Simulation summary

- Cl2 Pb1 (#11): PBEsol unit-cell volume (6 atoms) 173.0 Å³
- Al2 Ca1 Mn1 O6 (#14): r2SCAN+U+rVV10 unit-cell volume 776.8 Å³, number of atoms in the cell 80
- Ba1 Ca1 Ga4 O8 (#44): r²SCAN unit-cell volume 391.2 Å³, number of formula units Z 2
- Cd4 O9 Ta2 (#165): r²SCAN unit-cell volume 390.3 Å³, number of atoms in the cell 30
- Co4 Ga11 Mn9 (#12): r²SCAN unit-cell volume 1327 Å³, number of atoms in the cell 96, volume per atom 13.82 Å³
- F6 Ni1 Pt1 (#148): PBEsol+U unit-cell volume (hexagonal axes) 284.6 Å³, number of formula units Z 3
- Co1 Mn1 Ni1 Tl1 (#216): HSE06 unit-cell volume (Z = 4) 238.8 Å³
- CaPdAs (Pnma): r²SCAN unit-cell volume 235.9 Å³, number of atoms in the cell 12